{"compound": "TiZr₂HfSe₈", "space_group": "C2/m, monoclinic", "method": "PET-OMat-S (machine-learned potential)", "remark": "doubtful: it includes the strain energy of another functional's geometry", "enthalpy of mixing ΔH_mix from the R3̄m end members Hf₃TiSe₈ and Zr₃TiSe₈ [meV per atom]": 0.066}